First-principles data

rhombohedral Al2 Mg1 Se4 (R-3m) / r2SCAN with spin–orbit coupling / intrinsic a-axis thermopower at 900 K -761 μV K⁻¹ / intrinsic Seebeck coefficient along the c axis at 900 K -1020 μV K⁻¹